We ran r2SCAN on Ca2RuP4 in P21/c, no. 14 and found that its elastic constant C11 is 167 GPa, its elastic constant C12 is 25.6 GPa, its elastic constant C13 is 37.1 GPa, its elastic constant C22 is 230 GPa, its elastic constant C23 is 40.0 GPa and its elastic constant C33 is 217 GPa.

We ran r2SCAN on the Zr6Os2Ir (112) surface in I4/mmm, no. 139 and found that its electron work function is 3.57 eV.